First-principles data

BiNaCs2 (P6_3/mmc) | DFT-LDA | unit cell volume 338.0 Å³ | number of atoms in the cell 8
ordered In0.5Al0.25Ga0.25S (P1) | r2SCAN meta-GGA | unit cell volume 202.6 Å³ | number of atoms in the cell 8
Pb2Zn2Ba3Ge2 (Cm) | HSE06 hybrid DFT | unit cell volume (Z = 2) 563.6 Å³
Fe4V2Si5 (Ibam) | r2SCAN meta-GGA | unit cell volume 515.2 Å³ | number of atoms in the cell 44